First-principles data

## orthorhombic In₃I₂Cl (Cmcm)
r2SCAN+rVV10 results
electron DOS mass: 0.35 m₀
minimum directional electron effective mass: 0.22 m₀
effective electron mass mn* in the direction of largest mass: 0.53 m₀
energy separation to the next conduction band at the CBM: 0.78 eV
hole density-of-states effective mass: 0.36 m₀
minimum eigenvalue of the hole effective-mass tensor: 0.21 m₀

## trigonal GaSbCl (P3̄m1)
r2SCAN+rVV10 results
electron DOS mass: 0.46 m₀
minimum directional electron effective mass: 0.09 m₀
energy separation to the next conduction band at the CBM: 0.50 eV
hole density-of-states effective mass: 1.28 m₀
minimum eigenvalue of the hole effective-mass tensor: 0.33 m₀
largest principal effective mass of holes: 10.32 m₀